Calculated properties

[DFT (r2SCAN)] ZrAgZnSn (Pmmm), neutral V_Zr defect, pure-element reservoirs, 32-atom supercell: formation energy = 2.3 eV
[r²SCAN+rVV10 with HSE06 band edges] rock-salt NiO(100)/monoclinic SrBi2O4(100) interface: valence offset (film less substrate) = 0.21 eV, conduction offset (film less substrate) = 1.30 eV
[r²SCAN+D4] GeTe (Cmc21), (110) surface: surface energy = 0.3 J/m²
[r²SCAN+rVV10] Ag3BO3 (P63/mmc): field gradient Vzz (O) = 4.95 ×10²¹ V/m², field gradient's asymmetry (O) = 0.18, quadrupole coupling size (O) = 3.07 MHz, highest NQR line (O) = 0.914 MHz
[DFT (r2SCAN)] Ce2SbO2 (I4/mmm): states at Fermi level with spin-orbit coupling = 1.35 per eV per atom
[DFT (r2SCAN)] EuY3S6 (P21/m): states at the Fermi level = 0.54 per eV per atom
[rev-vdW-DF2] Nb2ReTe6 (C2/m): formation energy = -0.3 eV per atom
[DFT (r2SCAN)] RbGaH2 (Pnma): mean Bader basin volume (Rb) = 29.1 Å³, mean Bader basin volume (Ga) = 21.6 Å³, mean Bader basin volume (H) = 14.2 Å³